Computed values

Sb2TiFeO6 (No. 25); LDA+U (remark: not the ground state); net magnetic moment: 4.01 μB per formula unit
Hf4MnFe3 (No. 123); BEEF-vdW; net magnetic moment: 0.2 μB per formula unit
Sc2BeSi3 (No. 69); r2SCAN; net magnetic moment: 0.00 μB per formula unit
ScAgHg2 (No. 225); PBEsol; net magnetic moment: 0.00 μB per formula unit
TiAu5 (No. 65); PBEsol (remark: another spin order may be lower); net magnetic moment: 0.61 μB per formula unit
Fe2Ni (P-3m1); WC; net magnetic moment: 5.78 μB per formula unit
La3In2Ga3O12 (No. 230); HSE06; net magnetic moment: 0.00 μB per formula unit
Nb7C6 (No. 12); r2SCAN; net magnetic moment: 0.00 μB per formula unit